Computed values

Crystal	Symmetry	Method	Energy above hull [meV/atom]	Cohesive energy [eV/atom]	States at Fermi level [per eV per atom]	Unenhanced Sommerfeld coefficient [mJ/(mol K²)]	Density [g/cm³]	Formation energy with spin-orbit coupling [eV/atom]
BaCaIr<sub>2</sub>N<sub>2</sub>	P-4m2	DFT (r2SCAN)	7	5.38	0.28	3.96	8.81	-0.711